Simulation summary

CdZn2S3 (space group Cc, monoclinic) by DFT-r2SCAN => electronic dielectric constant 5.48, vibrational part of the static dielectric constant 3.38, refractive index (RI) 2.34, optical birefringence 0.014, below-gap reflectance 0.161, electronic polarizability α_e 18.3 Å³ per formula unit